Simulation summary

crystal; symmetry; method; result
orthorhombic LiBiPCl; Pmn2_1, #31; PET-MAD-S 1.6 (machine-learned potential); cell volume V (8 atoms) 192.5 Å³
rhombohedral Ti5Au2C3; R-3m, #166; DFT-r2SCAN; "cell volume V (hexagonal axes) 393.9 Å³; number of atoms in the cell 30"